Computed values

Compound  Symmetry  Functional  Volume of the conventional unit cell (8 atoms) [Å³]
Pd3RuGe2Si2  Pm  MACE-MPA-0 (machine-learned potential)  122.0
Bi₆HfSr  #123  DFT-PBEsol  233.8